Calculated properties

orthorhombic HgCdPCl (Pna21) | r²SCAN+rVV10 | total magnetic moment 0.00 μB/formula unit